Computed values

| crystal | symmetry | functional | result |
|---|---|---|---|
| InNi<sub>2</sub>Ge | P2<sub>1</sub>/m, no. 11 | r2SCAN meta-GGA | mean Bader basin volume V<sub>Bader</sub> of Ni 13.3 Å^3; mean Bader basin volume V<sub>Bader</sub> of In 18.8 Å^3; mean Bader basin volume V<sub>Bader</sub> of Ge 15.3 Å^3 |
| SnZn<sub>2</sub>Ag<sub>8</sub> | P2/m, no. 10 | r2SCAN meta-GGA | mean Bader basin volume V<sub>Bader</sub> of Ag 18.5 Å^3; mean Bader basin volume V<sub>Bader</sub> of Zn 14.3 Å^3; mean Bader basin volume V<sub>Bader</sub> of Sn 21.9 Å^3 |
| NbRb<sub>3</sub>PoSe<sub>3</sub> | R3m, no. 160 | r²SCAN+rVV10 | mean Bader basin volume V<sub>Bader</sub> of Rb 30.2 Å^3; mean Bader basin volume V<sub>Bader</sub> of Nb 16.9 Å^3; mean Bader basin volume V<sub>Bader</sub> of Po 55.2 Å^3; mean Bader basin volume V<sub>Bader</sub> of Se 45.0 Å^3 |
| Eu6UO12 | R-3 | r2SCAN meta-GGA | mean Bader basin volume V<sub>Bader</sub> of Eu 15.4 Å^3; mean Bader basin volume V<sub>Bader</sub> of U 14.5 Å^3; mean Bader basin volume V<sub>Bader</sub> of O 14.6 Å^3 |
| PtNi<sub>8</sub>Y<sub>3</sub> | R3m, no. 160 | r2SCAN meta-GGA | mean Bader basin volume V<sub>Bader</sub> of Y 13.7 Å^3; mean Bader basin volume V<sub>Bader</sub> of Ni 13.7 Å^3; mean Bader basin volume V<sub>Bader</sub> of Pt 20.8 Å^3 |
| BiCoLa<sub>3</sub> | I4/mcm, no. 140 | r²SCAN+rVV10 | mean Bader basin volume V<sub>Bader</sub> of La 26.2 Å^3; mean Bader basin volume V<sub>Bader</sub> of Co 19.9 Å^3; mean Bader basin volume V<sub>Bader</sub> of Bi 50.3 Å^3 |
| La4SnSeS2 | P2/m | r²SCAN+rVV10 | mean Bader basin volume V<sub>Bader</sub> of La 23.6 Å^3; mean Bader basin volume V<sub>Bader</sub> of Sn 40.9 Å^3; mean Bader basin volume V<sub>Bader</sub> of Se 33.6 Å^3; mean Bader basin volume V<sub>Bader</sub> of S 29.5 Å^3 |
| Th2OsPt3Si4 | P-4m2 | r2SCAN meta-GGA | mean Bader basin volume V<sub>Bader</sub> of Th 20.6 Å^3; mean Bader basin volume V<sub>Bader</sub> of Os 20.9 Å^3; mean Bader basin volume V<sub>Bader</sub> of Pt 22.8 Å^3; mean Bader basin volume V<sub>Bader</sub> of Si 11.5 Å^3 |
| Sn<sub>3</sub>GaPd | C2/m, no. 12 | r2SCAN meta-GGA | mean Bader basin volume V<sub>Bader</sub> of Pd 20.6 Å^3; mean Bader basin volume V<sub>Bader</sub> of Ga 18.6 Å^3; mean Bader basin volume V<sub>Bader</sub> of Sn 25.5 Å^3 |
| Na2Cu(AsO4)(CO3) | P21/m | r2SCAN meta-GGA | mean Bader basin volume V<sub>Bader</sub> of Na 8.5 Å^3; mean Bader basin volume V<sub>Bader</sub> of Cu 8.3 Å^3; mean Bader basin volume V<sub>Bader</sub> of C 3.3 Å^3; mean Bader basin volume V<sub>Bader</sub> of As 7.8 Å^3; mean Bader basin volume V<sub>Bader</sub> of O 16.1 Å^3 |
| AlGaNiFe | F-43m, no. 216 | r2SCAN meta-GGA | mean Bader basin volume V<sub>Bader</sub> of Fe 14.5 Å^3; mean Bader basin volume V<sub>Bader</sub> of Ni 14.7 Å^3; mean Bader basin volume V<sub>Bader</sub> of Ga 12.6 Å^3; mean Bader basin volume V<sub>Bader</sub> of Al 6.2 Å^3 |
| AcNa<sub>2</sub>RbI<sub>6</sub> | R3, no. 146 | r²SCAN+rVV10 | mean Bader basin volume V<sub>Bader</sub> of Rb 30.2 Å^3; mean Bader basin volume V<sub>Bader</sub> of Na 10.2 Å^3; mean Bader basin volume V<sub>Bader</sub> of Ac 27.7 Å^3; mean Bader basin volume V<sub>Bader</sub> of I 58.2 Å^3 |
| AlK<sub>3</sub>Br<sub>6</sub> | Cmc2<sub>1</sub>, no. 36 | r²SCAN+rVV10 | mean Bader basin volume V<sub>Bader</sub> of K 22.2 Å^3; mean Bader basin volume V<sub>Bader</sub> of Al 5.4 Å^3; mean Bader basin volume V<sub>Bader</sub> of Br 45.5 Å^3 |
| C<sub>14</sub>H<sub>10</sub>CdO<sub>6</sub> | P2/c, no. 13 | r²SCAN+rVV10 | mean Bader basin volume V<sub>Bader</sub> of Cd 15.1 Å^3; mean Bader basin volume V<sub>Bader</sub> of H 5.3 Å^3; mean Bader basin volume V<sub>Bader</sub> of C 9.8 Å^3; mean Bader basin volume V<sub>Bader</sub> of O 16.3 Å^3 |
| KCdI2Br | P21/m | r²SCAN+rVV10 | mean Bader basin volume V<sub>Bader</sub> of K 22.2 Å^3; mean Bader basin volume V<sub>Bader</sub> of Cd 18.7 Å^3; mean Bader basin volume V<sub>Bader</sub> of I 48.0 Å^3; mean Bader basin volume V<sub>Bader</sub> of Br 41.8 Å^3 |
| Ga<sub>3</sub>Au<sub>4</sub>ScSr<sub>2</sub> | P-4m2, no. 115 | r2SCAN meta-GGA | mean Bader basin volume V<sub>Bader</sub> of Sr 19.2 Å^3; mean Bader basin volume V<sub>Bader</sub> of Sc 12.8 Å^3; mean Bader basin volume V<sub>Bader</sub> of Au 28.8 Å^3; mean Bader basin volume V<sub>Bader</sub> of Ga 18.2 Å^3 |